Calculated properties

Crystal & Symmetry & Functional & Unit-cell volume [Å³] & Number of atoms in the cell \\
\hline
moschelite (HgI) & I4/mmm & LDA & 258.3 & 8 \\